First-principles data

| Crystal | Symmetry | Functional | Result |
|---|---|---|---|
| Ag12Zn3In | #123 | r²SCAN | N_4d(E_F) of Ag in states/(eV·Ag atom) 0.041; N_3d(E_F) of Zn in states/(eV·Zn atom) 0.004; N_5s(E_F) of In in states/(eV·In atom) 0.094; N_5p(E_F) of In in states/(eV·In atom) 0.55 |
| MnCu4Zn | #12 | r²SCAN | N_3d(E_F) of Mn in states/(eV·Mn atom) 0.39; N_3d(E_F) of Cu in states/(eV·Cu atom) 0.070; N_3d(E_F) of Zn in states/(eV·Zn atom) 0.007 |
| ordered Ba0.5Ca0.5AgBi | #164 | r²SCAN+rVV10 | N_5d(E_F) of Ba in states/(eV·Ba atom) 0.017; N_3d(E_F) of Ca in states/(eV·Ca atom) 0.016; N_4d(E_F) of Ag in states/(eV·Ag atom) 0.003; N_6s(E_F) of Bi in states/(eV·Bi atom) 0.003; N_6p(E_F) of Bi in states/(eV·Bi atom) 0.013 |
| Hf2CuZn3 | Pmm2 | r²SCAN | N_5d(E_F) of Hf in states/(eV·Hf atom) 1.42; N_3d(E_F) of Cu in states/(eV·Cu atom) 0.18; N_3d(E_F) of Zn in states/(eV·Zn atom) 0.025 |
| ScZr2Zn | #139 | r²SCAN | N_3d(E_F) of Sc in states/(eV·Sc atom) 0.72; N_4d(E_F) of Zr in states/(eV·Zr atom) 0.75; N_3d(E_F) of Zn in states/(eV·Zn atom) 0.010 |
| Ca4PdAg | P4/mcc | r²SCAN | N_3d(E_F) of Ca in states/(eV·Ca atom) 0.50; N_4d(E_F) of Pd in states/(eV·Pd atom) 0.13; N_4d(E_F) of Ag in states/(eV·Ag atom) 0.024 |
| Y3ZnGa3 | #12 | r²SCAN | N_4d(E_F) of Y in states/(eV·Y atom) 0.68; N_3d(E_F) of Zn in states/(eV·Zn atom) 0.013; N_4s(E_F) of Ga in states/(eV·Ga atom) 0.012; N_4p(E_F) of Ga in states/(eV·Ga atom) 0.23 |
| YAg4Zn | #12 | r²SCAN | N_4d(E_F) of Y in states/(eV·Y atom) 0.92; N_4d(E_F) of Ag in states/(eV·Ag atom) 0.037; N_3d(E_F) of Zn in states/(eV·Zn atom) 0.006 |
| Ta4AuSiC2 | #187 | r²SCAN | N_5d(E_F) of Ta in states/(eV·Ta atom) 0.46; N_5d(E_F) of Au in states/(eV·Au atom) 0.17; N_3p(E_F) of Si in states/(eV·Si atom) 0.40; N_2p(E_F) of C in states/(eV·C atom) 0.12 |
| Sr2MnPt3Ge4 | #115 | r²SCAN | N_4d(E_F) of Sr in states/(eV·Sr atom) 0.31; N_3d(E_F) of Mn in states/(eV·Mn atom) 0.42; N_5d(E_F) of Pt in states/(eV·Pt atom) 0.28; N_4s(E_F) of Ge in states/(eV·Ge atom) 0.043; N_4p(E_F) of Ge in states/(eV·Ge atom) 0.39 |
| ordered Hf0.8Zr0.2Ru | #123 | r²SCAN | N_5d(E_F) of Hf in states/(eV·Hf atom) 0.16; N_4d(E_F) of Zr in states/(eV·Zr atom) 0.22; N_4d(E_F) of Ru in states/(eV·Ru atom) 0.11 |
| YAuGa3 | #119 | r²SCAN | N_4d(E_F) of Y in states/(eV·Y atom) 0.36; N_5d(E_F) of Au in states/(eV·Au atom) 0.057; N_4s(E_F) of Ga in states/(eV·Ga atom) 0.015; N_4p(E_F) of Ga in states/(eV·Ga atom) 0.12 |
| Hf2RuRh | #51 | r²SCAN | N_5d(E_F) of Hf in states/(eV·Hf atom) 0.59; N_4d(E_F) of Ru in states/(eV·Ru atom) 0.47; N_4d(E_F) of Rh in states/(eV·Rh atom) 0.80 |
| Hf5IrZn4 | P4/mmm | r²SCAN | N_5d(E_F) of Hf in states/(eV·Hf atom) 0.44; N_5d(E_F) of Ir in states/(eV·Ir atom) 0.54; N_3d(E_F) of Zn in states/(eV·Zn atom) 0.008 |
| Sc2Co5ZnB2 | P4/mbm | r²SCAN | N_3d(E_F) of Sc in states/(eV·Sc atom) 0.29; N_3d(E_F) of Co in states/(eV·Co atom) 0.36; N_3d(E_F) of Zn in states/(eV·Zn atom) 0.018; N_2p(E_F) of B in states/(eV·B atom) 0.087 |
| La3Ir2Si2 | #63 | r²SCAN | N_5d(E_F) of La in states/(eV·La atom) 0.66; N_4f(E_F) of La in states/(eV·La atom) 0.084; N_5d(E_F) of Ir in states/(eV·Ir atom) 0.41; N_3p(E_F) of Si in states/(eV·Si atom) 0.34 |
| InCrSeF2 | #123 | r²SCAN | N_5s(E_F) of In in states/(eV·In atom) 0.27; N_5p(E_F) of In in states/(eV·In atom) 0.11; N_3d(E_F) of Cr in states/(eV·Cr atom) 0.60; N_4p(E_F) of Se in states/(eV·Se atom) 0.35; N_2p(E_F) of F in states/(eV·F atom) 0.016 |
| CeRh2Sn | #38 | r²SCAN | N_5d(E_F) of Ce in states/(eV·Ce atom) 0.17; N_4f(E_F) of Ce in states/(eV·Ce atom) 0.81; N_4d(E_F) of Rh in states/(eV·Rh atom) 0.098; N_5s(E_F) of Sn in states/(eV·Sn atom) 0.037; N_5p(E_F) of Sn in states/(eV·Sn atom) 0.13 |
| Ti7Sn4 | R-3m | r²SCAN | N_3d(E_F) of Ti in states/(eV·Ti atom) 0.72; N_5s(E_F) of Sn in states/(eV·Sn atom) 0.008; N_5p(E_F) of Sn in states/(eV·Sn atom) 0.14 |
| CeMn4Al8 | #139 | r²SCAN | N_5d(E_F) of Ce in states/(eV·Ce atom) 0.28; N_4f(E_F) of Ce in states/(eV·Ce atom) 2.24; N_3d(E_F) of Mn in states/(eV·Mn atom) 0.50; N_3p(E_F) of Al in states/(eV·Al atom) 0.13 |
| FePd6Ag | P4/mmm | r²SCAN | N_3d(E_F) of Fe in states/(eV·Fe atom) 0.59; N_4d(E_F) of Pd in states/(eV·Pd atom) 0.79; N_4d(E_F) of Ag in states/(eV·Ag atom) 0.11 |
| Y6Ni2Pd | Immm | r²SCAN | N_4d(E_F) of Y in states/(eV·Y atom) 0.91; N_3d(E_F) of Ni in states/(eV·Ni atom) 0.29; N_4d(E_F) of Pd in states/(eV·Pd atom) 0.16 |
| CaFe4Sn6 | Fmm2 | r²SCAN | N_3d(E_F) of Ca in states/(eV·Ca atom) 0.26; N_3d(E_F) of Fe in states/(eV·Fe atom) 0.74; N_5s(E_F) of Sn in states/(eV·Sn atom) 0.051; N_5p(E_F) of Sn in states/(eV·Sn atom) 0.30 |
| ScIrIn | P-62m | r²SCAN | N_3d(E_F) of Sc in states/(eV·Sc atom) 0.70; N_5d(E_F) of Ir in states/(eV·Ir atom) 0.38; N_5s(E_F) of In in states/(eV·In atom) 0.030; N_5p(E_F) of In in states/(eV·In atom) 0.52 |
| HfAgIn2 | #123 | r²SCAN | N_5d(E_F) of Hf in states/(eV·Hf atom) 0.81; N_4d(E_F) of Ag in states/(eV·Ag atom) 0.055; N_5s(E_F) of In in states/(eV·In atom) 0.015; N_5p(E_F) of In in states/(eV·In atom) 0.15 |
| Pd7Bi2 | #136 | r²SCAN | N_4d(E_F) of Pd in states/(eV·Pd atom) 0.39; N_6s(E_F) of Bi in states/(eV·Bi atom) 0.14; N_6p(E_F) of Bi in states/(eV·Bi atom) 0.41 |
| Y11Co4Ga9 | #65 | r²SCAN | N_4d(E_F) of Y in states/(eV·Y atom) 0.52; N_3d(E_F) of Co in states/(eV·Co atom) 0.52; N_4s(E_F) of Ga in states/(eV·Ga atom) 0.021; N_4p(E_F) of Ga in states/(eV·Ga atom) 0.29 |
| V6Ge2P | #189 | r²SCAN | N_3d(E_F) of V in states/(eV·V atom) 0.95; N_4s(E_F) of Ge in states/(eV·Ge atom) 0.008; N_4p(E_F) of Ge in states/(eV·Ge atom) 0.15; N_3p(E_F) of P in states/(eV·P atom) 0.053 |
| Mg5Pt2AgIn2 | #127 | r²SCAN | N_5d(E_F) of Pt in states/(eV·Pt atom) 0.21; N_4d(E_F) of Ag in states/(eV·Ag atom) 0.026; N_5s(E_F) of In in states/(eV·In atom) 0.12; N_5p(E_F) of In in states/(eV·In atom) 0.55 |
| Ba2RuNbO6 | #225 | r²SCAN | N_5d(E_F) of Ba in states/(eV·Ba atom) 0.037; N_4d(E_F) of Ru in states/(eV·Ru atom) 2.42; N_4d(E_F) of Nb in states/(eV·Nb atom) 0.070; N_2p(E_F) of O in states/(eV·O atom) 0.15 |
| Sc5BiSb4 | #71 | r²SCAN+rVV10 | N_3d(E_F) of Sc in states/(eV·Sc atom) 0.20; N_6s(E_F) of Bi in states/(eV·Bi atom) 0.001; N_6p(E_F) of Bi in states/(eV·Bi atom) 0.096; N_5s(E_F) of Sb in states/(eV·Sb atom) 0.001; N_5p(E_F) of Sb in states/(eV·Sb atom) 0.077 |
| ordered Ba1.5Sr2.5Cu3CoO12 | #8 | r²SCAN | N_5d(E_F) of Ba in states/(eV·Ba atom) 0.023; N_4d(E_F) of Sr in states/(eV·Sr atom) 0.021; N_3d(E_F) of Cu in states/(eV·Cu atom) 0.33; N_3d(E_F) of Co in states/(eV·Co atom) 0.40; N_2p(E_F) of O in states/(eV·O atom) 0.46 |